Simulation summary

Co6O7 (cobalt oxide) in C2/m
functional: r2SCAN+U+rVV10
calculated band-gap energy: 0.44 eV

NaNd2IrO6 in P21/c, at 600 K
functional: r2SCAN
3rd-order/2nd-order force ratio in percent for thermal displacements with classical statistics: 24
percentage of the inverse lifetime of heat-carrying phonons due to four-phonon collisions: 10
percent of lattice heat conduction due to interband phonon tunneling: 27

V2BaAs2O11 in R-3m
functional: HSE06
atomic volume: 14.1 Å³/atom

ZnNi2WO6 (zinc nickel tungsten oxide) in R3
functional: r2SCAN
shear modulus of elasticity: 52 GPa
elastic modulus (E): 138 GPa

UAu2Al intermetallic in Pnma
functional: r2SCAN
D_calc: 13.2 g/cm3

MgPdTeO6 in P-31c
functional: r2SCAN
B/G ratio: 1.80
vl: 6.28 km/s
speed of sound (transverse waves): 3.55 km/s
average acoustic velocity: 3.95 km/s
Debye temp.: 525 K
minimum lattice thermal conductivity: 1.5 W m-1 K-1

La2PtO5 (lanthanum platinum oxide) in I4/mcm
functional: r2SCAN
D_calc: 7.11 g/cm3
signed distance to the hull of all other phases (positive above): 175 meV/atom
E_coh per atom: 5.91 eV per atom
density of states at the Fermi level: 0.32 per eV per atom

InGaSe2 in P-1
functional: r2SCAN
calculated band-gap energy: 0.70 eV

Ge2Sb2Se5 in P-3m1
functional: r2SCAN+rVV10
valence-band hole effective mass within the ab plane: 0.18 mₑ
hole effective mass along c: 0.35 mₑ

Nb4AlTe4Se4 (111) in F-43m, outermost layer Nb, subsurface 3 Se
functional: r2SCAN+rVV10
electron work function: 3.91 eV

Y3Bi2S (yttrium bismuth sulfide) in P-3m1
functional: r2SCAN+rVV10
avg. Bader charge (Y): 1.70 e
avg. Bader charge (Bi): -1.70 e
avg. Bader charge (S): -1.69 e

Mn2CoAl3 in P4/mmm, (100) surface, ending in half a plane of Al over Mn2Co
functional: r2SCAN
specific surface energy: 2.19 J/m²